| Compound | Space group | System | Functional | Remark | Result | expt. |
|---|---|---|---|---|---|---|
| PdSnSb | P21/c | - | r2SCAN meta-GGA | - | shear elastic modulus 38.7 GPa; tensile modulus 101 GPa; Poisson ratio (ν) 0.31; density ρ 8.36 g/cm^3; bulk modulus (K) 85.3 GPa; universal anisotropy index (5G_V/G_R + K_V/K_R − 6) 1.9 | - |
| wurtzite LiI | - | - | r2SCAN meta-GGA | - | shear elastic modulus 6 GPa; tensile modulus 15 GPa | LiI (NaCl structure, Fm-3m): shear modulus = 10.89 GPa (polycrystal, 298 K, Voigt-Reuss-Hill average of single-crystal constants, from single-crystal elastic constants), Young's modulus = 27.45 GPa (polycrystal, 298 K, Voigt-Reuss-Hill average of single-crystal constants, from single-crystal elastic constants) |
| Mn2PtO6 | P321 | - | r2SCAN+U | - | convex hull distance ΔE_hull 69 meV atom⁻¹; density ρ 7.66 g/cm^3; ΔE_f with SOC -1.406 eV per atom | - |
| ScVCu4Zn2 | P4/mmm | - | r2SCAN meta-GGA | - | Zn 3d PDOS per atom integrated over occupied states 10; centre of gravity of the occupied Zn 3d states with respect to the Fermi energy -7.45 eV | - |
| ZnNi9Si2AsO16 | R-3m | double counting: following, bands: r2scan, kelvin: 600, wavelength: 5000 | r2SCAN+DMFT at 600 K with no U on the anions, paramagnetic | - | first plasmon energy from dynamical mean-field theory, for the best-conducting or mean polarisation 0.69 eV | - |
| Y₂ScSbO₇ | Imma | - | r2SCAN shifted to the HSE06 gap | - | photon energy at which the direct absorption coefficient reaches 1 μm⁻¹ 5.24 eV; calculated E_onset − E_g 0.50 eV; photon energy at which the direct absorption coefficient reaches 10 μm⁻¹ 6.07 eV; α at 589 nm (direct transitions only) 0.00 per μm; theoretical maximum power conversion efficiency of a 0.5 μm thick solar cell from direct absorption 0.0 % | - |
| Cs₂Mo₃O₁₀ | C2/c | - | r2SCAN meta-GGA | - | volume 19.5 Å³/atom | - |
| Y₂Mg₃Zn₃ | R3m | - | r2SCAN meta-GGA | - | CIE 1976 lightness 77; a* value -3; yellowness (b*) -7; C* (CIELAB color) 7 | - |
| Zr4RhGe | I422 | - | r2SCAN meta-GGA | - | Ge 4p PDOS per atom integrated over occupied states 3.1; centre of gravity of the occupied Ge 4p states with respect to the Fermi energy -3.13 eV | - |
| ZrSiS | P4/nmm | - | HSE06 hybrid DFT | - | G_iso 102 GPa; Young's modulus of a randomly oriented polycrystal 246 GPa; orientation-averaged Poisson's ratio 0.210; elastic modulus C11 281 GPa; elastic modulus C12 74.7 GPa; elastic modulus C13 80.2 GPa | - |
| orthorhombic BaTiO₃ | - | - | r2SCAN meta-GGA | has imaginary modes | ε_∞ 5.29; RI 2.30; optical birefringence 0.145; reflectivity below the band gap 0.155; α_el 9.15 Å³ per formula unit; largest ω_LO among the polar modes 720 1/cm | refractive index = 2.395 (orthorhombic, at 589 nm, least principal value), size of the birefringence = 0.115 (orthorhombic, single crystal, 273 K, n_a - n_b, orthorhombic axes, a polar); BaTiO3 (P4mm): electronic permittivity = 5.76 (approximate, square of visible refractive index 2.4) |
| Tl2AgTaS4 | P21/c | - | r2SCAN+rVV10 | - | elastic stiffness constant C46 -0.7 GPa | - |
| Nb₁₂RuSn₃ | Pmmm | - | r2SCAN meta-GGA | - | ε″ (interband, 0.5 eV) 124; ε″ (interband, 0.75 eV) 71; ε″ (interband, 1 eV) 55; ε″ (interband, 1.25 eV) 50; ε″ (interband, 1.5 eV) 41; ε″ (interband, 2 eV) 28 | - |
| Cs₃IrBr₇ | P4/mbm | - | r2SCAN+rVV10 | - | E_f -1.28 eV per atom | - |
| TiNbAs | Pnma | - | PBEsol+DMFT at 600 K with a fixed double counting | - | magnetic-ion PDOS normalized to the total DOS at the poorer DMFT gap edge (0 when the gap is absent or determined by a wide band) 0.00 % | - |
| ZnAl₄Sb₄Te | R3m | temperature: 300 | Boltzmann equation in PET-MAD, on a structure that the potential relaxed and DFT didn't | - | off-diagonal fraction κ_OD/κ_L at room temperature (phonon Boltzmann transport, MLFF) 0.65 %; four-phonon scattering fraction for heat-carrying phonons at room temperature (BTE, MLIP) 19.4 %; mean free path above which phonons carry half of the heat at room temperature (Boltzmann transport, machine-learned potential) 158.9 nm; κ_ph(300 K) along a from Boltzmann transport with a machine-learned force field 20.08 W m⁻¹ K⁻¹; lattice contribution to the thermal conductivity along b at room temperature (Boltzmann transport, ML interatomic potential) 20.08 W m⁻¹ K⁻¹; c-axis lattice thermal conductivity at room temperature from the Boltzmann transport equation with a machine-learned potential 15.81 W m⁻¹ K⁻¹ | - |
| Li₂Mg₃NpS₆ | C2/m | - | r2SCAN meta-GGA | - | convex hull distance ΔE_hull 0.0 meV atom⁻¹; E_coh 4.24 eV per atom; density ρ 3.84 g/cm^3; ΔE_f with SOC -1.702 eV per atom | - |
| Cu₂GaBS₄(102) | I4̄ | top layer S, then Cu₂GaBS₂, from the bulk band edges | r2SCAN meta-GGA | - | surface electron affinity χ 3.26 eV | - |
| HfZrRu2 | P4/mmm | - | r2SCAN meta-GGA | - | abs(C_Q) for Zr 1.41 MHz; highest NQR transition frequency for Zr 0.422 MHz; electric field gradient V_zz at Ru 0.87 ×10²¹ V/m²; electric field gradient asymmetry η at the ruthenium nucleus 0.84; abs(C_Q) for Ru 9.71 MHz; highest NQR transition frequency for Ru 2.64 MHz | - |
| LaBeH₅ | Imm2 | - | r2SCAN meta-GGA | - | volume 8.6 Å³/atom | - |
| CaSc₂O₄ | Fd3̄m | - | r2SCAN meta-GGA | - | square root of the per-axis mean-square displacement (MSD) of Ca at 298 K 0.076 angstrom; square root of the per-axis mean-square displacement (MSD) of Sc at 298 K 0.069 angstrom; square root of the per-axis mean-square displacement (MSD) of O at 298 K 0.077 angstrom | - |
| ScRuH | Pmma | - | r2SCAN meta-GGA | - | unscreened Drude ħω_p 3.15 eV; minimum principal-axis bare plasma energy ħω_p,min 2.68 eV; lowest plasmon energy 14.88 eV; fraction of incident sunlight absorbed by an opaque specimen 49 %; visible light transmittance of a 10 nm film 24 %; spectral width of the hyperbolic regime 0.00 eV | - |
| Na₂Zn(SeO₄)₂·2H₂O | P1̄ | - | r2SCAN meta-GGA | - | root-mean-square displacement of oxygen atoms along a at 298 K 0.119 angstrom; rms displacement of O along the b axis at 298 K 0.121 angstrom; O c-axis RMS displacement at 298 K 0.118 angstrom | - |
| SnTaS₂ | P6₃/mmc | gap: HSE06, wavelength: 248, period: 100, width: 30, height: 150 | PBEsol, with independent particles | - | film RI at 248 nm 2.81; thin-film extinction coefficient (k) at λ = 248 nm 2.26 | - |
| CsSrBi | P4/nmm | at 1 GPa | mBJ | - | effective mass of electrons 0.25 m0 | - |
| MgHfB₄ | Immm | - | r2SCAN meta-GGA | - | unscreened Drude ħω_p 4.65 eV; minimum principal-axis bare plasma energy ħω_p,min 4.38 eV; lowest plasmon energy 20.94 eV; fraction of incident sunlight absorbed by an opaque specimen 52 %; visible light transmittance of a 10 nm film 33 %; spectral width of the hyperbolic regime 0.00 eV | - |
| LiCaAlN2 | P21/c | holes | HSE06 with spin–orbit coupling | - | thermoelectric power at 900 K and a carrier density of 1e+18 cm⁻³ 812 μV/K; thermoelectric power at 900 K and a carrier density of 1e+19 cm⁻³ 613 μV/K; thermoelectric power at 900 K and a carrier density of 1e+20 cm⁻³ 416 μV/K; thermoelectric power at 900 K and a carrier density of 1e+21 cm⁻³ 223 μV/K | - |
| In₀.₅Al₀.₅P₀.₁₂₅Sb₀.₈₇₅/GaSb heterojunction, strained to GaSb (001) | - | - | HSE06 with spin–orbit coupling | - | E_c(second layer) - E_c(first layer) -0.334 eV; E_v(first layer) - E_v(second layer) -0.159 eV; calculated bandgap of the first layer 1.082 eV; calculated bandgap of the second layer 0.589 eV | - |
| TaV₅Pd₄ | Cmmm | - | DFT (PBEsol) | doubtful: it relaxed to a cell whose proportions differ from the given one's by over 8% | polycrystalline longitudinal elastic wave velocity v_l 5.285 km/s; polycrystalline shear wave velocity 2.435 km/s; elastic Debye temperature θ_D 337.8 K | - |
| C₆H₁₆O₁₄ | P1̄ | under 2 GPa pressure | HSE06+D3 | - | distance from hydrogen to the furthest atom in its first coordination sphere 1.007 angstrom; ΔV/V_0 -5.149 % | - |
| melt-quenched amorphous In₂₂.₂Sn₈.₉Si₅.₉O₆₃ | - | - | r2SCAN+rVV10 | a learned potential made the glass | harmonic specific heat at 500 K 0.461 J/g·K; harmonic specific heat at 600 K 0.477 J/g·K | - |
| Pd₄Cu | I4/mmm | - | r2SCAN meta-GGA | - | volume 14.3 Å³/atom | - |